CuBiO2 (P4mm, #99)
functional: PBE
volume of the unit cell: 58.52 Å³
number of atoms in the cell: 4

LiMgPdSn-type CrFeCoGa
functional: PET-OMat-S (machine-learned potential)
volume of the unit cell: 197.4 Å³
number of atoms in the cell: 16

SiC (Cm)
functional: optB86b-vdW
volume of the unit cell: 178.6 Å³
number of atoms in the cell: 16

ZrNbAlC (P-6m2)
functional: SevenNet-l3i5 (machine-learned potential)
volume of the unit cell (Z = 2): 127.8 Å³

Rb3Tl3PbCl8 (R-3m)
functional: r²SCAN+rVV10
volume of the unit cell (hexagonal axes, 45 atoms): 1600 Å³

CaNiPdSi2 (I-4m2, #119)
functional: r2SCAN
volume of the unit cell: 163.0 Å³
number of atoms in the cell: 10

Cd2HgBeS4 (Pmm2)
functional: r2SCAN
volume of the unit cell: 178.0 Å³
number of formula units Z: 1

NaCl-type InSb
functional: PBEsol
volume of the unit cell: 217.7 Å³
number of atoms in the cell: 8

Sn3Si5GeC3 (Cm, #8)
functional: HSE03
volume of the unit cell: 436.3 Å³
number of atoms in the cell: 24

Sr2Sc2O2S3 (C2/m, #12)
functional: r2SCAN
volume of the unit cell (18 atoms): 355.7 Å³
volume per atom: 19.76 Å³

Co6NiPd (Pm, #6)
functional: r2SCAN
volume of the unit cell: 90.21 Å³
number of atoms in the cell: 8
volume per atom: 11.28 Å³

Li2AgSn (F-43m, #216)
functional: HISS
volume of the unit cell (Z = 4): 281.3 Å³

Be2GeSiP4 (I-4, #82)
functional: PET-OMat-S (machine-learned potential)
volume of the unit cell: 276.6 Å³
number of formula units Z: 2

MgCrP2O7 (P21/c)
functional: r²SCAN+U
volume of the unit cell: 507.3 Å³
number of atoms in the cell: 44

PbSO4 (Pnma, #62)
functional: r²SCAN+rVV10
volume of the unit cell: 342.5 Å³
number of formula units Z: 4

PbMg4SeTe4 (R3m, #160)
functional: MACE-MPA-0 (machine-learned potential)
volume of the unit cell (hexagonal axes): 1058 Å³
number of formula units Z: 3

AgZnInSe3 (Cm)
functional: HSE06
volume of the unit cell: 317.6 Å³
number of formula units Z: 2
volume per atom: 26.47 Å³

SrAcGaO4 (I4mm)
functional: PBEsol
volume of the unit cell: 191.8 Å³
number of formula units Z: 2
volume per atom: 13.70 Å³

Cs2PuS3 (P21/m, #11)
functional: r²SCAN+rVV10
volume of the unit cell (Z = 2): 385.3 Å³

InGaZnO4 (R3m)
functional: r²SCAN+D3(BJ)
volume of the unit cell (hexagonal axes, Z = 3): 242.6 Å³
volume per atom: 11.55 Å³

WZrO4 (Imm2, #44)
functional: SOGGA
volume of the unit cell (12 atoms): 238.4 Å³
volume per atom: 19.87 Å³

SnIn4Se7 (P-3m1)
functional: BEEF-vdW
volume of the unit cell: 339.8 Å³
number of formula units Z: 1

Al2MoO5 (C2/c, #15)
functional: r2SCAN
volume of the unit cell (Z = 20): 1512 Å³

IrPb (Cmcm)
functional: HISS
volume of the unit cell: 163.1 Å³
number of formula units Z: 4
volume per atom: 20.39 Å³

BaCa2As2 (P-3m1)
functional: r2SCAN
volume of the unit cell: 165.1 Å³
number of atoms in the cell: 5
volume per atom: 33.02 Å³

NiAuAl2 (P3m1, #156)
functional: SevenNet-l3i5 (machine-learned potential)
volume of the unit cell: 62.67 Å³
number of atoms in the cell: 4
volume per atom: 15.67 Å³

HgZnSSe (R3m)
functional: CHGNet 0.3.0 (machine-learned potential)
volume of the unit cell (hexagonal axes): 304.2 Å³
number of atoms in the cell: 12

Ta8Nb5 (P-1, #2)
functional: PBEsol
volume of the unit cell: 228.8 Å³
number of formula units Z: 1
volume per atom: 17.60 Å³

NaLiCl2 (P4/mmm, #123)
functional: LDA
volume of the unit cell (4 atoms): 73.15 Å³

K8H2(OH) (P4/nmm)
functional: r²SCAN+rVV10
volume of the unit cell (24 atoms): 1048 Å³

Mg2Zn4S2TeSe3 (C2)
functional: SevenNet-l3i5+D3(BJ) (machine-learned potential)
volume of the unit cell: 563.6 Å³
number of formula units Z: 2
volume per atom: 23.48 Å³

TaVSi2As2 (P4mm)
functional: HSE06
volume of the unit cell: 89.76 Å³
number of formula units Z: 1